r2SCAN+rVV10 run on I4/mcm W5Si3(100) on P63/mmc NiSb(10-10) finished: interfacial work of separation = 1.87 J m-2, shortest interatomic distance across the interface = 2.25 Å, contact potential difference Φ(W5Si3) − Φ(NiSb) = -0.436 eV
r2SCAN+rVV10 run on P4/mmm TiAl(101) on P21/c LaTaO4(001) (remark: this method failed a lab check: work of separation) finished: interfacial work of separation = 1.21 J m-2
r2SCAN+rVV10 run on P63/mmc Ru(10-11) on R-3 Pd20Te7(11-20) finished: interfacial work of separation = 3.43 J m-2, shortest interatomic distance across the interface = 2.53 Å, contact potential difference Φ(Ru) − Φ(Pd20Te7) = 0.171 eV
r2SCAN+rVV10 run on Re(0001) on TiN(001) (rock salt structure) finished: interfacial work of separation = 2.77 J m-2, adhesion work (no more than twice the surface energy of the metal) = 2.77 J m-2, contact angle = 98 deg, separation between the metal and substrate slabs = 2.26 Å
r2SCAN+rVV10 run on TaN-terminated TaN (0001) (ε-TaN structure)–W (110) interface finished: interfacial work of separation = 4.01 J m-2, adhesion work (no more than twice the surface energy of the metal) = 4.01 J m-2, contact angle = 89 deg, separation between the metal and substrate slabs = 1.89 Å
r2SCAN+rVV10 run on W (110) [Im-3m]/Mo (110) [Im-3m] interface, coincidence cell 2 finished: interfacial work of separation = 6.48 J m-2, shortest interatomic distance across the interface = 2.72 Å, contact potential difference Φ(W) − Φ(Mo) = 0.319 eV
r2SCAN+rVV10 run on Fm-3m BaF2(110) on P63mc BeO(11-20) finished: interfacial work of separation = 0.533 J m-2, shortest interatomic distance across the interface = 1.59 Å, potential step due to the interface dipole = -1.90 eV
r2SCAN+rVV10 run on AlN (11−20) (wurtzite type)–Ni (111) interface (remark: this method failed its lab check) finished: interfacial work of separation = 2.31 J m-2, adhesion work (no more than twice the surface energy of the metal) = 2.31 J m-2, contact angle = 94 deg
r2SCAN+rVV10 run on Sc5Si3 (0001) [P63/mcm]/InSe (0001) [P63/mmc] interface (remark: this method failed a lab check: work of separation) finished: interfacial work of separation = 1.89 J m-2
r2SCAN+rVV10 run on Im-3m Mo(110) on Pm-3m BaSnO3(100) (remark: this method failed a lab check: work of separation) finished: interfacial work of separation = 2.74 J m-2
r2SCAN+rVV10 run on Imma BaAg2(011) on P63/mmc Zr2InN(0001) finished: interfacial work of separation = 1.96 J m-2, shortest interatomic distance across the interface = 2.82 Å, contact potential difference Φ(BaAg2) − Φ(Zr2InN) = -2.27 eV
r2SCAN+rVV10 run on WSe2 (0001) [P63/mmc]/K2SiF6 (111) [Fm-3m] interface finished: interfacial work of separation = 0.242 J m-2, shortest interatomic distance across the interface = 3.34 Å, potential step due to the interface dipole = 0.247 eV
r2SCAN+rVV10 run on Tm2O2S (0001) [P-3m1]/SrS2 (100) [I4/mcm] interface finished: interfacial work of separation = 0.62 J m-2, shortest interatomic distance across the interface = 2.50 Å, potential step due to the interface dipole = -0.34 eV
r2SCAN+rVV10 run on LaRu2 (111) [Fd-3m]/MoO2 (010) [P21/c] interface finished: interfacial work of separation = 2.45 J m-2, shortest interatomic distance across the interface = 2.09 Å, contact potential difference Φ(LaRu2) − Φ(MoO2) = -3.24 eV
r2SCAN+rVV10 run on FeAl3Si2 (100) [Pbcn]/ZrO2 (110) [P21/c] interface (remark: this method failed a lab check: work of separation) finished: interfacial work of separation = 1.56 J m-2
r2SCAN+rVV10 run on Mg2Si (111) [Fm-3m]/TiO2 (112) [I41/amd] interface finished: interfacial work of separation = 0.97 J m-2, shortest interatomic distance across the interface = 1.96 Å, potential step due to the interface dipole = -1.84 eV
r2SCAN+rVV10 run on NbO (100) [Pm-3m]/YGa2 (10-11) [P6/mmm] interface finished: interfacial work of separation = 2.57 J m-2, shortest interatomic distance across the interface = 2.61 Å, contact potential difference Φ(NbO) − Φ(YGa2) = -0.83 eV
r2SCAN+rVV10 run on Zn (0001) [P63/mmc]/InSb (110) [F-43m] interface (remark: this method failed a lab check: work of separation) finished: interfacial work of separation = 0.517 J m-2
r2SCAN+rVV10 run on P21/c La2SiO5(010) on P-3m1 CaMg2Sb2(0001) finished: interfacial work of separation = 0.944 J m-2, shortest interatomic distance across the interface = 1.93 Å, potential step due to the interface dipole = -1.18 eV
r2SCAN+rVV10 run on Pm-3m ScAl3(111) on Pbca HfO2(011) (remark: this method failed a lab check: work of separation) finished: interfacial work of separation = 1.34 J m-2
r2SCAN+rVV10 run on Ta-terminated TaN (10−11) (tungsten carbide structure)–Os (0001) interface finished: interfacial work of separation = 5.11 J m-2, adhesion work (no more than twice the surface energy of the metal) = 5.11 J m-2, contact angle = 66.3 deg, separation between the metal and substrate slabs = 2.34 Å
r2SCAN+rVV10 run on RbF (100) [Fm-3m]/Rb2HgO2 (001) [I4/mmm] interface, coincidence cell 2 finished: interfacial work of separation = 0.211 J m-2, shortest interatomic distance across the interface = 3.04 Å, potential step due to the interface dipole = 0.378 eV
r2SCAN+rVV10 run on ThGe (100) [Fm-3m]/Fe (100) [Im-3m] interface finished: interfacial work of separation = 2.31 J m-2, shortest interatomic distance across the interface = 2.40 Å, contact potential difference Φ(ThGe) − Φ(Fe) = -0.01 eV
r2SCAN+rVV10 run on TiC (100) [Fm-3m]/CaAgP (10-10) [P-62m] interface (remark: this method failed a lab check: work of separation) finished: interfacial work of separation = 1.38 J m-2
r2SCAN+rVV10 run on WS2 (0001) [P63/mmc]/Bi2Te2Se (0001) [R-3m] interface finished: interfacial work of separation = 0.258 J m-2, shortest interatomic distance across the interface = 3.54 Å, potential step due to the interface dipole = 0.0668 eV
r2SCAN+rVV10 run on Hf (10-10) [P63/mmc]/ScSi (001) [Cmcm] interface finished: interfacial work of separation = 2.84 J m-2, shortest interatomic distance across the interface = 2.60 Å, contact potential difference Φ(Hf) − Φ(ScSi) = 0.26 eV
r2SCAN+rVV10 run on Na2PtO2 (001) [Immm]/AgI (110) [F-43m] interface finished: interfacial work of separation = 0.48 J m-2, shortest interatomic distance across the interface = 2.25 Å, potential step due to the interface dipole = -1.83 eV
r2SCAN+rVV10 run on Im-3m Na(110) on C2/m Pt3Si(110), fit 2 finished: interfacial work of separation = 1.82 J m-2, shortest interatomic distance across the interface = 2.75 Å, contact potential difference Φ(Na) − Φ(Pt3Si) = -2.61 eV
r2SCAN+rVV10 run on WC (11-20) [P-6m2]/Mo2C (010) [Pbcn] interface finished: interfacial work of separation = 5.51 J m-2, shortest interatomic distance across the interface = 2.02 Å, contact potential difference Φ(WC) − Φ(Mo2C) = 0.441 eV
r2SCAN+rVV10 run on Pnnm CuSe2(010) on Fddd Sc2S3(001) (remark: this method failed a lab check: work of separation) finished: interfacial work of separation = 0.94 J m-2
r2SCAN+rVV10 run on TiW (100) [Fd-3m] [bcc (100)]/WSi2 (001) [I4/mmm] interface finished: interfacial work of separation = 5.36 J m-2, shortest interatomic distance across the interface = 2.63 Å, contact potential difference Φ(TiW) − Φ(WSi2) = -0.861 eV
r2SCAN+rVV10 run on Si (110) [Fd-3m]/AlN (11-20) [P63mc] interface finished: interfacial work of separation = 2.36 J m-2, shortest interatomic distance across the interface = 1.80 Å, potential step due to the interface dipole = 1.53 eV